DFT results

When CaRh2Sn [Fm-3m] is calculated with r2SCAN, the pressure coefficient of the highest-frequency mode is 3.0 cm-1/GPa, the mode Grüneisen parameter γ of the highest optical phonon is 1.50, the min. Grüneisen γ (modes ≥ 50 cm-1) is 1.5 and the K0 is 130 GPa.